Calculated properties

Ti5GeSb2 (space group I4/mcm), (101) surface, 9.2 Å film by DFT (PBEsol) → work function 3.91 eV
Ca1 Sn1 (space group Cmcm), (110) slab, Ca termination above Sn by r2SCAN meta-GGA → work function 2.21 eV
Mo2 V7 W2 (space group C2/m), (100) slab, film 10.8 angstroms in thickness by r2SCAN+SOC → work function 3.45 eV
RbN2 (space group Immm), (11-1) surface by r2SCAN meta-GGA → work function 1.19 eV
B5 Eu2 Os3 (space group C2), (20-1) slab, Eu termination above Os by r2SCAN meta-GGA → work function 1.83 eV
C1 Mn2 (space group Pnnm), (110) slab by r2SCAN meta-GGA → work function 3.90 eV
Y4RuCu3 (space group P4/mmm), (110) surface, 4.8 Å film by r2SCAN meta-GGA → work function 3.19 eV
Y3Ni6Ga2 (space group Im-3m), (110) surface, ending in 2 Y over 5 Ni by r2SCAN meta-GGA → work function 3.20 eV